First-principles data

KPtSn3 in I4mm was studied in r²SCAN, where its color coordinate L* equals 76, its colour parameter a* equals 7, its colour coordinate b* equals 0.00 and its CIELAB chroma C* equals 7. Within r²SCAN, Sc4Ru5Sn in P4/mmm is found to have a color coordinate L* of 70, a colour parameter a* of -7, a colour coordinate b* of -1 and a CIELAB chroma C* of 7. LaMnC (lanthanum manganese carbide) in #129 was studied in r2SCAN+rVV10, where its color coordinate L* equals 75, its colour parameter a* equals 4, its colour coordinate b* equals 5 and its CIELAB chroma C* equals 7. Sc2MgCu2Au2Al in P-4m2 was studied in r²SCAN, where its color coordinate L* equals 75, its colour parameter a* equals 7, its colour coordinate b* equals 14 and its CIELAB chroma C* equals 16. Ti<sub>5</sub>Ge<sub>2</sub>Sb<sub>2</sub> in #64 was studied in r²SCAN, where its color coordinate L* equals 71, its colour parameter a* equals 0.00, its colour coordinate b* equals -2 and its CIELAB chroma C* equals 2. intermetallic Rh<sub>2</sub>PdAl<sub>8</sub> in #2 was studied in r²SCAN, where its color coordinate L* equals 75, its colour parameter a* equals 1, its colour coordinate b* equals 1 and its CIELAB chroma C* equals 2. Within r²SCAN, Sc4SnC2Sb in P-6m2 is found to have a color coordinate L* of 78, a colour parameter a* of 0.00, a colour coordinate b* of 8 and a CIELAB chroma C* of 8.